formula	symmetry	theory	result
hexagonal LaPt3Ga2	P6/mmm, #191	r²SCAN	field gradient's asymmetry (La) 0.00; field gradient Vzz (Ga) -7.71 ×10²¹ V/m²; field gradient's asymmetry (Ga) 0.00
trigonal CsLiTiCl6	P312, #149	r2SCAN+rVV10	field gradient's asymmetry (Ti) 0.00; quadrupole coupling size (Ti) 1.48 MHz; highest NQR line (Ti) 0.318 MHz; field gradient Vzz (Cl) 8.56 ×10²¹ V/m²; field gradient's asymmetry (Cl) 0.06; quadrupole coupling size (Cl) 16.9 MHz
rhombohedral RuPt2Au	R-3m, #166	r²SCAN	field gradient's asymmetry (Ru) 0.00
rhombohedral Sc4Ag2InGa	R-3m, #166	r²SCAN	field gradient's asymmetry (Ga) 0.00; quadrupole coupling size (Ga) 1.71 MHz; highest NQR line (Ga) 0.857 MHz